Simulation summary

Sr3Lu2Fe2Nb2As2N6S (#107) / r2SCAN / calculated density 6.59 g/cm3 / signed distance to the hull of all other phases (positive above) 104 meV/atom / E_coh 5.38 eV atom⁻¹ / DOS at E_F 0.07 per eV per atom
PuNi2Si2 (#139) / r2SCAN / calculated density 9.25 g/cm3
CaTlSbBr3Cl3 (#1) / r2SCAN / calculated density 3.779 g/cm3 / average nearest-neighbour interatomic distance 2.786 Å / length of lattice vector a 6.959 Å / lattice parameter b 7.179 Å / c lattice constant 7.198 Å / mean bond length at the Cl site for 2-fold coordination 2.704 Å
FeCo5Ga4 (R-3m) / r2SCAN / calculated density 9.01 g/cm3 / signed distance to the hull of all other phases (positive above) 13 meV/atom / E_coh 4.17 eV atom⁻¹ / DOS at E_F 0.29 per eV per atom
Ti2V5Ga (#225) / r2SCAN / calculated density 5.88 g/cm3 / signed distance to the hull of all other phases (positive above) 71 meV/atom / E_coh 4.55 eV atom⁻¹ / DOS at E_F 0.75 per eV per atom
Na2Cd3SnO6 (#70) / r2SCAN / calculated density 6.60 g/cm3 / signed distance to the hull of all other phases (positive above) 10 meV/atom / E_coh 3.72 eV atom⁻¹
Ti2VGe (P4/mmm) / r2SCAN / calculated density 5.87 g/cm3
Gd2Ni8P (#38) / r2SCAN / calculated density 8.98 g/cm3 / signed distance to the hull of all other phases (positive above) 18 meV/atom / E_coh 4.91 eV atom⁻¹ / DOS at E_F 0.65 per eV per atom
Ca2CN2F2 (#164) / r2SCAN / calculated density 2.641 g/cm3 / average nearest-neighbour interatomic distance 1.859 Å / length of lattice vector a 3.759 Å / c lattice constant 8.127 Å / mean distance d_avg of the 7 nearest atoms from the Ca site 2.406 Å
BaDy2Te4 (#62) / r2SCAN / calculated density 6.45 g/cm3 / signed distance to the hull of all other phases (positive above) -32 meV/atom
Cu2NiO3 (#2) / r2SCAN+U / calculated density 6.49 g/cm3 / signed distance to the hull of all other phases (positive above) 32 meV/atom
In5Ga3Te8 (#6) / PBEsol / calculated density 6.771 g/cm3 / average nearest-neighbour interatomic distance 2.816 Å / length of lattice vector a 4.386 Å / lattice parameter b 4.301 Å / c lattice constant 23.46 Å / ∠(a, c) of the conventional cell 90.04 degrees
Mg30NbVO32 (#123) / r2SCAN+U / calculated density 3.80 g/cm3 / signed distance to the hull of all other phases (positive above) 50 meV/atom
amorphous Hf77Ti12Si11 oxide / r2SCAN+rVV10 (remark: a learned potential made the glass) / mass density (ρ) 8.02 g/cm3
Ni3Pd13Te2 (P321) / r2SCAN / calculated density 11.04 g/cm3 / signed distance to the hull of all other phases (positive above) 55 meV/atom / E_coh 4.08 eV atom⁻¹ / DOS at E_F 0.69 per eV per atom
Al2Mo3O12 (R-3c), no spin / r2SCAN / calculated density 3.25 g/cm3 / E_coh 5.88 eV atom⁻¹
Ca2Pd(PO4)2 (#12) / r2SCAN / calculated density 3.66 g/cm3 / signed distance to the hull of all other phases (positive above) 37 meV/atom / E_coh 5.50 eV atom⁻¹
Mn3S2Se (P63mc) / r2SCAN / calculated density 3.609 g/cm3 / average nearest-neighbour interatomic distance 2.462 Å / length of lattice vector a 4.072 Å / c lattice constant 19.73 Å / mean distance d_avg of the 4 nearest atoms from the Mn site 2.486 Å
a-SnGaInOx (Sn:Ga:In = 49:40:11) / r2SCAN+rVV10 (remark: a learned potential made the glass) / mass density (ρ) 6.18 g/cm3
Ti3Li (P4/mmm) / r2SCAN / calculated density 3.422 g/cm3 / average nearest-neighbour interatomic distance 2.793 Å / length of lattice vector a 2.793 Å / c lattice constant 9.366 Å / mean distance d_avg of the 12 nearest atoms from the Li site 3.129 Å
MgTa (#129) / r2SCAN / calculated density 8.34 g/cm3 / signed distance to the hull of all other phases (positive above) 28 meV/atom / E_coh 4.81 eV atom⁻¹ / DOS at E_F 0.79 per eV per atom
K4Bi2O5 (#2) / r2SCAN / calculated density 4.79 g/cm3 / signed distance to the hull of all other phases (positive above) 3 meV/atom / E_coh 3.52 eV atom⁻¹
Hg3CrO5 (#143) / r2SCAN / calculated density 7.86 g/cm3 / E_coh 3.10 eV atom⁻¹
amorphous silicon aluminum calcium oxynitride (Si0.62Al0.27Ca0.11O0.933N0.548) / r2SCAN+rVV10 (remark: a learned potential made the glass) / mass density (ρ) 2.87 g/cm3
amorphous silicon yttrium zirconium oxynitride (Si0.53Y0.24Zr0.23O1.144N0.49) / r2SCAN+rVV10 (remark: a learned potential made the glass) / mass density (ρ) 4.047 g/cm3 / Young's modulus E 119.281 GPa / mean cation coordination number 5.083 / average bond length 2.021 Å / energy of formation from the elements -2.716 eV atom⁻¹
TiCo4Zn (#216) / r2SCAN / calculated density 7.90 g/cm3
MoRh6Al (#123) / r2SCAN / calculated density 11.11 g/cm3 / average nearest-neighbour interatomic distance 2.682 Å / length of lattice vector a 5.389 Å / c lattice constant 3.810 Å / mean distance d_avg of the 12 nearest atoms from the Al site 2.702 Å
Sc2RuAl (#225) / r2SCAN / calculated density 5.11 g/cm3 / E_coh 5.04 eV atom⁻¹ / DOS at E_F 0.536 per eV per atom
a-Ta0.45Si0.35Ti0.1Y0.1O2.17 / a learned potential / mass density (ρ) 4.893 g/cm3 / number of atoms per unit volume 66.960 atoms/nm³ / mean cation coordination number 5.004
Mg31TiIrV15O72 (#143) / r2SCAN / calculated density 4.05 g/cm3 / signed distance to the hull of all other phases (positive above) 76 meV/atom / E_coh 5.58 eV atom⁻¹
YbMg2Nb6O11 (#164) / r2SCAN / calculated density 6.46 g/cm3 / signed distance to the hull of all other phases (positive above) 33 meV/atom / E_coh 6.46 eV atom⁻¹ / DOS at E_F 0.11 per eV per atom
Ta2GaC MAX phase / r2SCAN+rVV10 / calculated density 13.10 g/cm3 / signed distance to the hull of all other phases (positive above) -7 meV/atom / E_coh 7.45 eV atom⁻¹ / DOS at E_F 0.37 per eV per atom [experiment: density = 13.05 g/cm³ (theoretical density from lattice parameters)]